Simulation summary

When Co2PtPd8 (C2/m) is calculated with PBEsol, the net magnetisation is 6.76 μB per formula unit.
When V5Pd (Cmmm) is calculated with r2SCAN, the total spin moment is 0.00 μB/formula unit.
When Ba2 K1 Mo2 O9 V1 (P-3m1, trigonal) is calculated with SCAN, the total magnetic moment is 0.00 μB/formula unit.
When zirconium cobalt arsenide (ZrCoAs) (Pnma, orthorhombic) is calculated with r2SCAN, the total magnetic moment per formula unit is 0.00 μ_B.
We ran r²SCAN+rVV10 on potassium gadolinium iodide (K3GdI6) (C2, monoclinic) (remark: the magnetic order is undecided) and found that its total spin moment is 7.0 μB per formula unit.
When Y3Zn3Al2 intermetallic (Cmcm, orthorhombic) is calculated with r2SCAN (remark: the magnetic order is undecided), the magnetic moment per formula unit is 0.43 μB.
We ran r²SCAN+U on copper chromium fluoride (CuCrF6) (P2/c, monoclinic) and found that its total magnetic moment is 0.00 μB per formula unit.
When EuV2O2F8 (P-1) is calculated with r²SCAN+rVV10, the net magnetic moment is 7.00 μB/formula unit.
When Al1 B6 Co3 O15 (R3, rhombohedral) is calculated with r2SCAN, the magnetic moment is 0.00 μB/formula unit.
When Fe2CoCu intermetallic (Pmmm, orthorhombic) is calculated with revPBE (remark: another spin order may be lower), the total spin moment is 6.77 μB/formula unit.
We ran r2SCAN on Rb3Li2Sn9 intermetallic (Immm, orthorhombic) and found that its total spin moment is 0.00 μB per formula unit.
When indium titanium aluminum antimonide (In3TiAl2Sb6) (Pmm2, orthorhombic) is calculated with HSE06 (remark: another spin order may be lower), the magnetic moment is 1.00 μB per formula unit.
We ran r2SCAN on BaPd3In2 intermetallic (P6/mmm, hexagonal) and found that its magnetic moment is 0.00 μB/formula unit.
When cadmium thioaluminate (CdAl2S4) (R3m, rhombohedral) is calculated with r²SCAN+rVV10, the magnetic moment is 0.00 μB/formula unit.
We ran r²SCAN+rVV10 on molybdenum borosilicide (Mo5SiB2) (I4/mcm, tetragonal) and found that its magnetic moment is 0.00 μB per formula unit.
When Ge1 Mo2 O8 Sn1 (Imm2, orthorhombic) is calculated with BLYP (remark: not the ground state), the magnetic moment is 3.44 μB per formula unit.
We ran r2SCAN on lithium manganese phosphide (Li2MnP2) (P-3m1, trigonal) and found that its net moment per formula unit is 3.02 μB.
We ran revTPSS on ScHfAu2 intermetallic (Fm-3m, cubic) and found that its total magnetic moment is 0.00 μB per formula unit.
When copper indium iridium oxide (Cu2InIrO6) (C2/c, monoclinic) is calculated with r2SCAN, the total spin moment per formula unit is 0.00 μB.
We ran PBE on cerium titanium germanide (CeTiGe) (P4/nmm, tetragonal) and found that its net magnetic moment is 0.70 μB per formula unit.
We ran r2SCAN on magnesium iridium hydride (Mg2IrH5) (I4mm, tetragonal) and found that its net moment is 0.00 μB/formula unit.
When cadmium rhodium fluoride (Cd2RhF8) (C2/m, monoclinic) is calculated with r2SCAN, the total spin moment is 1.00 μB per formula unit.
When strontium manganese oxide (Sr3MnO5) (I4/mcm, tetragonal) is calculated with r²SCAN+U, the magnetic moment is 0.00 μB/formula unit.
We ran r²SCAN+rVV10 on praseodymium yttrium telluride (PrYTe2) (R-3m, rhombohedral) (remark: 4f moments left out) and found that its magnetic moment is 0.00 μB per formula unit.
We ran r2SCAN on Sc2CrMoN5 (P63/mmc) and found that its total spin moment is 0.65 μB/formula unit.
We ran r2SCAN on sodium silver bismuth oxide (NaAgBi2O4) (C2, monoclinic) and found that its magnetic moment per formula unit is 0.00 μB.
When manganese iron cobalt phosphide (MnFeCo2P2) (Pmn2_1, orthorhombic) is calculated with PBE, the net magnetic moment is 4.97 μB per formula unit.
We ran r2SCAN on BaB5C2N2H3 (Cm, monoclinic) and found that its magnetic moment is 0.00 μB per formula unit.
We ran r2SCAN on cesium silver tin fluoride (CsAgSnF6) (P312, trigonal) and found that its magnetic moment per formula unit is 0.00 μB.
We ran BEEF-vdW on 1T-vanadium diselenide and found that its total magnetic moment is 1.01 μB per formula unit.
When Au2CoSn intermetallic (F-43m, cubic) is calculated with SCAN (remark: another spin order may be lower), the total spin moment is 1.99 μB/formula unit.
We ran r2SCAN on TaFeCo (Imma) and found that its net moment per formula unit is 3.14 μB.